DFT results

Ta4CO3 [Pm-3m] was studied in r2SCAN, where its unit cell volume (Z = 1) equals 88.90 Å³ and its volume per atom equals 11.11 Å³.
Li2IrPtCd2In2 [P-4m2, No. 115] was studied in r2SCAN, where its unit cell volume (Z = 1) equals 136.3 Å³ and its volume per atom equals 17.04 Å³.